Computed values

Q: What does DFT-LDA give for MnCo3Ni (Cm) (remark: doubtful: it includes the strain energy of another functional's geometry)?
A: The ΔE_mix vs. I4/m MnNi4 and I4/m MnCo4 is 5.765 meV atom⁻¹.